First-principles data

Within PBEsol, MoN in Pnma is found to have a magnetic moment per formula unit of 0.00 μB.

half-Heusler TbNiBi was studied in LDA+U (remark: other calculations of this phase find no net moment), where its total spin moment equals 6.00 μB per formula unit.

Within PBE, Rb2Pt2Sn in Immm is found to have a total magnetization per formula unit of 0.00 μ_B.

KOCN in Ima2 was studied in PBE0, where its net moment per formula unit equals 0.00 μB.

In2V2O7 in C2/m was studied in PBEsol, where its magnetic moment per formula unit equals 2.00 μB.

KAlSn in P63/mmc was studied in r2SCAN, where its total spin moment equals 0.00 μB/formula unit.

MgCrF5 in C2/c was studied in HSEsol, where its magnetic moment per formula unit equals 3.00 μB.

Cs3Bi2Ta3O12 in R-3m was studied in r2SCAN+rVV10, where its total spin moment equals 0.00 μB per formula unit.

Within r2SCAN, CeRh2B2C in I4/mmm is found to have a magnetic moment of 0.00 μB per formula unit.

Within r2SCAN, LiSn3 in R-3m is found to have a magnetic moment per formula unit of 0.00 μB.

Within PBE, Ca7YIr2 in Cm is found to have a magnetic moment of 0.00 μB/formula unit.

Yb2NiPb in Amm2 was studied in PBE, where its total magnetic moment equals 0.00 μB per formula unit.